1. TlNdSe2 (R-3m), gap: HSE06, wavelength: 589, thickness: 500: r2SCAN with independent particles and HSE06's gap polarization anisotropy of the absorption onset 0.14 eV, optical absorption coefficient α at 589 nm 0.00 per μm, theoretical maximum solar cell efficiency for a film 500 nm thick 6.3 %, ε∞ (IPA) 7.38
2. Fe2O2(TeO3) (P2_1/c, monoclinic), gap: own, wavelength: 413, thickness: 200: r2SCAN+U with independent particles and r2SCAN+U's gap polarization anisotropy of the absorption onset 0.04 eV, optical absorption coefficient α at 413 nm 15.61 per μm, theoretical maximum solar cell efficiency for a film 200 nm thick 9.8 %, ε∞ (IPA) 5.45